Computed values

At the rigid-ion Morse (force field) level, orthorhombic perovskite ZnGeO₃ shows a volume of the conventional unit cell of 185.5 Å³ and a number of atoms in the cell of 20.
According to r²SCAN+rVV10, Rb₄Tl₃AgCl₈ [#166] has a volume of the conventional unit cell (hexagonal axes, 48 atoms) of 1529 Å³.
At the r²SCAN+rVV10 level, ReCl₃ [#155] shows a volume of the conventional unit cell (hexagonal axes, Z = 9) of 998.6 Å³.
At the r²SCAN+rVV10 level, HoErNCl₃ [#12] shows a volume of the conventional unit cell of 517.7 Å³, a number of atoms in the cell of 24 and a volume per atom of 21.57 Å³.
At the DFT-PBE level, chalcopyrite CuAlS2 [I-42d] shows a volume of the conventional unit cell (16 atoms) of 302.4 Å³.
According to DFT-HSE06, Ba₂ZrFeO₆ [#225] has a volume of the conventional unit cell (Z = 4) of 535.8 Å³.
At the AM05 level, CsAlSe2 [C2/c] shows a volume of the conventional unit cell of 565.6 Å³, a number of atoms in the cell of 16 and a volume per atom of 35.35 Å³.
At the PET-OMAD-S (machine-learned potential) level, CaMoO₄ [#125] shows a volume of the conventional unit cell of 151.5 Å³, a number of atoms in the cell of 12 and a volume per atom of 12.62 Å³.
According to DFT-PBEsol, BAl₂N₃ [#36] has a volume of the conventional unit cell (24 atoms) of 209.6 Å³.
According to r²SCAN+U+rVV10, PbMn2I6 [C2/m] has a volume of the conventional unit cell (18 atoms) of 668.5 Å³.
At the rev-vdW-DF2 level, GaS [#166] shows a volume of the conventional unit cell (hexagonal axes, 12 atoms) of 264.1 Å³.
At the DFT (LDA) level, Rb₄Ge(P₂S₆)₂ [#15] shows a volume of the conventional unit cell (Z = 4) of 2075 Å³.
According to PET-MAD-S 1.6 (machine-learned potential), SrPbW₂Se₈ [#82] has a volume of the conventional unit cell of 702.9 Å³ and a number of formula units Z of 2.
At the SG4 level, ordered Al₀.₅Ga₀.₅Ge₂Sb [#82] shows a volume of the conventional unit cell of 414.0 Å³ and a number of atoms in the cell of 16.
According to PET-OMAD-S (machine-learned potential), Ga₂AlAs₂Bi [#156] has a volume of the conventional unit cell (12 atoms) of 306.5 Å³.
According to BLYP, FeCo₃PtNi₃ [#115] has a volume of the conventional unit cell of 97.19 Å³ and a number of formula units Z of 1.
At the r²SCAN+D3(BJ) level, Zn₂SSe [#115] shows a volume of the conventional unit cell of 165.1 Å³ and a number of formula units Z of 2.
According to DFT-HSE06, CsBi₃O₄I₂ [#38] has a volume of the conventional unit cell (20 atoms) of 516.6 Å³.
At the DFT-HSE06 level, TiInSi [#63] shows a volume of the conventional unit cell (12 atoms) of 207.2 Å³ and a volume per atom of 17.26 Å³.
At the DFT (LDA) level, As [Pm-3m] shows a volume of the conventional unit cell (1 atom) of 19.17 Å³.
At the DFT-PBE level, SrCaFe2O6 [P4/mmm] shows a volume of the conventional unit cell of 111.3 Å³, a number of formula units Z of 1 and a volume per atom of 11.13 Å³.
At the DFT (LDA) level, LiNi₂P₂ [#139] shows a volume of the conventional unit cell of 123.1 Å³ and a number of atoms in the cell of 10.
According to DFT-r2SCAN, ordered ZnTe₀.₅S₀.₅ [#122] has a volume of the conventional unit cell of 379.2 Å³, a number of atoms in the cell of 16 and a volume per atom of 23.70 Å³.
According to DFT-PBEsol, ordered In₀.₅Ga₀.₅Sb [#156] has a volume of the conventional unit cell (4 atoms) of 125.5 Å³.